Computed values

Crystal, Space group, Functional, Calculated direct gap E_g^dir [eV]
BaYCr2O8, C2, HSE, 1.79